First-principles data

| compound | space group | case | method | remark | result | observed |
|---|---|---|---|---|---|---|
| Ba5Y3S8 | R-3m | - | DFT (r2SCAN) | - | shear modulus μ 36 GPa; Young's modulus of elasticity 90 GPa | - |
| Fm-3m PbSe(100) on I4/m Ba2CaWO6(110) | - | - | r2SCAN+rVV10 with HSE06 band edges | - | valence band offset of PbSe with respect to Ba2CaWO6 3.16 eV | - |
| GaIr4Fe2Li | P4/mmm | - | DFT (r2SCAN) | - | maximum local moment m_max 3.45 μ_B; saturation magnetisation μ_0M_s 0.96 T; modulus of the electron spin polarization P(EF) 48 %; FM stabilisation energy against the most favourable competing order 12 meV per magnetic atom | - |
| Ti2Sm2O5S2 | I4/mmm | Ti antisite on the Sm site | r2SCAN with HSE06 band edges | further charges may be stable | number of unpaired electrons outside 4f shells in charge state +1 0.00; number of unpaired electrons outside 4f shells in charge state 0 1 | - |
| AuGeTe | Pmn21 | - | r2SCAN+rVV10 | - | computed band gap 0.0 eV | - |
| Cd8TeS15 | R3 | - | hybrid DFT (HSE06) | - | computed E_gap with SO coupling 1.94 eV | - |
| Sr6BiFeB6O18 | R-3 | - | r2SCAN+U | - | compression modulus 84 GPa | - |
| In2PbBr6 | R3 | - | r2SCAN+rVV10 | - | distance to the convex hull 30 meV per atom; cohesive energy 2.86 eV/atom; ρ_calc 5.25 g cm⁻³; formation energy per atom including spin-orbit coupling -0.903 eV/atom | - |
| α-quartz-type ferric orthophosphate | - | - | r2SCAN+U | - | electron effective mass mn* (density of states) 17 m_0; 300 K effective density of conduction-band states NC 1.7e+21 cm^-3; gap to the next-higher conduction band in the same spin channel 0.00 eV; valence-band hole effective mass 5.3 m_0; hole DOS mass mdh 6.8 m_0; NV (300 K) 4.5e+20 cm^-3 | - |
| manganese(II) metasilicate | P21/c | - | rev-vdW-DF2 | - | compression modulus 83 GPa | bulk modulus 102 GPa (clinopyroxene P21/c) |
| NbAl2Sr3O9 | P-3m1 | (01-11) surface, terminated by Al2NbO6 over Sr3O3 | DFT (r2SCAN) | - | vacuum work function 6.2 eV | - |
| LiWMoO11P2 | Cm | neutral W vacancy, W-rich | r2SCAN+U | - | defect formation enthalpy ΔHf 11.4 eV | - |
| ε-silver vanadium oxide | - | - | DFT (r2SCAN) | - | compression modulus 90 GPa | - |
| BeIr2Fe | Fm-3m | (211) surface | DFT (r2SCAN) | - | surface energy σ 3.0 J/m^2 | - |
| iron(III) phosphinate | R-3 | - | r2SCAN+rVV10 | - | mn* parallel to the (001) plane 46 m_0 | - |
| V2RhSe4 | C2/m | - | DFT (r2SCAN) | - | DOS(EF) 0.44 per eV per atom | - |